First-principles data

| Formula | Space group | Functional | Remark | Result |
|---|---|---|---|---|
| CoFe₂Mn | I4/mmm, #139 | DFT (PBEsol) | doubtful | magnetic moment 1.96 μB/formula unit |
| TiCu₂O₄ | C2/c, #15 | r2SCAN+U+rVV10 | - | magnetic moment 0.00 μB per formula unit |
| OsRe₃Ta₃Lu | R-3m, #166 | DFT (r2SCAN) | - | total magnetic moment 0.00 μB per formula unit |
| Zr₂Hf₂LaBa₃O₁₂ | R-3, #148 | DFT (r2SCAN) | - | magnetic moment per formula unit 0.00 μB |
| MnAu4 | I4/m | r2SCAN+rVV10 | - | net magnetic moment 4.33 μB/formula unit |
| Mg4MnSTe4 | I-4 | DFT (r2SCAN) | other calculations of this phase find no net moment | magnetic moment 5.0 μB/formula unit |
| AlTlTe₂ | I-4m2, #119 | DFT (r2SCAN) | - | net moment 0.00 μB/formula unit |
| CoICl | Cc | DFT (r2SCAN) | - | total spin moment 0.00 μB/formula unit |
| PaK₃F₇ | Cm, #8 | DFT (r2SCAN) | - | magnetic moment 1.00 μB/formula unit |
| Al₃AsS₆ | P6₃, #173 | DFT (r2SCAN) | - | net moment per formula unit 0.00 μB |
| Ir₈K₂₄O₃₃ | Cmm2, #35 | DFT (r2SCAN) | the magnetic order is undecided | magnetic moment 0.00 μB/formula unit |
| Co₃Fe₄Mn | Pmm2, #25 | DFT (PBEsol) | doubtful; another spin order may be lower | total magnetic moment 4.20 μB/formula unit |
| AuYbSb | P6₃mc, #186 | DFT (r2SCAN) | - | total magnetic moment 0.00 μB per formula unit |
| NdPtIn | P-62m | HSEsol | other calculations of this phase find no net moment | total spin moment per formula unit 3.38 μB |
| SnCa₂SiAs₄ | I-4, #82 | HSEsol | - | net magnetic moment 0.00 μB per formula unit |
| CuHfSi₂ | P4/nmm, #129 | DFT (PBE) | - | net magnetic moment 0.00 μB per formula unit |
| Ag2GaBSe4 | I-4 | r2SCAN+rVV10 | - | magnetic moment per formula unit 0.00 μB |
| BeVGe | P6₃/mmc, #194 | DFT (r2SCAN) | - | net moment per formula unit 0.00 μB |
| EuAgTeF | P4/nmm | DFT (PBEsol) | another spin order may be lower | total magnetic moment 7.00 μB per formula unit |
| VTaTi₂O₈ | Cmm2, #35 | PBE+U | another spin order may be lower | total magnetic moment per formula unit 2.00 μB |
| rock-salt lead polonide | - | DFT (r2SCAN) | - | magnetic moment 0.00 μB/formula unit |
| WFr₂I₆ | Fm-3m, #225 | r2SCAN+U+rVV10 | - | total spin moment per formula unit 0.00 μB |
| CrNiF₆ | R-3, #148 | DFT (PBEsol) | - | net magnetic moment 0.00 μB per formula unit |
| Fe₄Mn | I4/mmm, #139 | LAK | another spin order may be lower | magnetic moment 14.11 μB/formula unit |